First-principles data

monoclinic Li2HgGaAlS5 in C2, P-for-S substitution by the study of a defect (r2SCAN, against HSE06's band edges) → defect formation energy (DFE) with EF at the center of the band gap, under defect-favoring growth conditions 0.69 eV
trigonal MoAs2Te2 in P3m1, H at an interstitial site by the study of a defect (r2SCAN+rVV10, against HSE06's band edges) → defect formation energy (DFE) with EF at the center of the band gap, under defect-favoring growth conditions 1.31 eV
monoclinic LiTa3O8 in P21/c, Tc-for-Ta substitution by the study of a defect (r2SCAN, against HSE06's band edges) → defect formation energy (DFE) with EF at the center of the band gap, under defect-favoring growth conditions 0.65 eV
tetragonal Be2PoTe in I-42d, Sb-for-Te substitution by the study of a defect (r2SCAN, against HSE06's band edges) → defect formation energy (DFE) with EF at the center of the band gap, under defect-favoring growth conditions 0.27 eV
rhombohedral PtGe64 in R-3m, Na at an interstitial site by the study of a defect (r2SCAN, against HSE06's band edges) → defect formation energy (DFE) with EF at the center of the band gap, under defect-favoring growth conditions 1.21 eV, formation energy of the interstitial with the Fermi level at midgap, referenced to the pure element 0.58 eV
monoclinic AlNbTe2I5 in C2/m, H at an interstitial site by the study of a defect (r2SCAN+rVV10, against HSE06's band edges) → defect formation energy (DFE) with EF at the center of the band gap, under defect-favoring growth conditions 0.72 eV
monoclinic AgMg2InSe4 in Cm, Co at an interstitial site by the study of a defect (r2SCAN+rVV10, against HSE06's band edges) → defect formation energy (DFE) with EF at the center of the band gap, under defect-favoring growth conditions 1.55 eV, formation energy of the interstitial with the Fermi level at midgap, referenced to the pure element 1.46 eV
monoclinic ordered In0.25Al0.75N in Cm, Mn-for-In substitution by the study of a defect (r2SCAN, against HSE06's band edges) → defect formation energy (DFE) with EF at the center of the band gap, under defect-favoring growth conditions 0.29 eV